{"formula": "α-cobalt", "sg": "P6₃/mmc", "xc": "PET-OMat-S (machine-learned potential)", "cell volume V [Å³]": 21.58, "number of atoms in the cell": 2}
{"formula": "Al₃Ga₃N₄P₂", "sg": "Amm2", "xc": "PBE+D3(BJ)", "cell volume V [Å³]": 335.5, "number of formula units Z": 2}
{"formula": "PdSn", "sg": "Pnma", "xc": "DFT (r2SCAN)", "cell volume V [Å³]": 156.1, "number of formula units Z": 4}
{"formula": "WGaAl2", "sg": "I4/mmm", "xc": "DFT (LDA)", "cell volume V (Z = 2) [Å³]": 116.5, "volume per atom [Å³]": 14.56}
{"formula": "SrSnS₂", "sg": "P4/mmm", "xc": "hybrid DFT (HSE06)", "cell volume V [Å³]": 104.2, "number of formula units Z": 1}
{"formula": "BaAu₃GaS₄", "sg": "Pbca", "xc": "DFT (r2SCAN)", "cell volume V [Å³]": 1873, "number of formula units Z": 8}
{"formula": "Cs₂SiSe₃", "sg": "C2/m", "xc": "HSEsol", "cell volume V [Å³]": 873.6, "number of atoms in the cell": 24}
{"formula": "CsMg6Al5Te14", "sg": "P1", "xc": "DFT (r2SCAN)", "cell volume V (26 atoms) [Å³]": 893.4}
{"formula": "TaWCSe2", "sg": "P3m1", "xc": "rev-vdW-DF2", "cell volume V (Z = 1) [Å³]": 85.00}
{"formula": "Ba₃ZrSn₂O₉", "sg": "P3̄m1", "xc": "PW91", "cell volume V (15 atoms) [Å³]": 222.2, "volume per atom [Å³]": 14.81}
{"formula": "ScCu₂Ga₃", "sg": "P6/mmm", "xc": "r2SCAN+SOC", "cell volume V [Å³]": 91.81, "number of atoms in the cell": 6}
{"formula": "TaVCN", "sg": "R3m", "xc": "DFT (PBE)", "cell volume V (hexagonal axes, Z = 3) [Å³]": 121.7}
{"formula": "Nb₆C₂N", "sg": "P312", "xc": "optB88-vdW", "cell volume V [Å³]": 125.9, "number of formula units Z": 1}
{"formula": "CdHg3Zn4Se8", "sg": "P3m1", "xc": "DFT (LDA)", "cell volume V (16 atoms) [Å³]": 396.8, "volume per atom [Å³]": 24.80}
{"formula": "BaIrN", "sg": "P4₂/mmc", "xc": "r2SCAN+D3", "cell volume V [Å³]": 122.8, "number of formula units Z": 2}
{"formula": "TiSSe", "sg": "P63mc", "xc": "PBE+D3(BJ)", "cell volume V (Z = 2) [Å³]": 118.3, "volume per atom [Å³]": 19.71}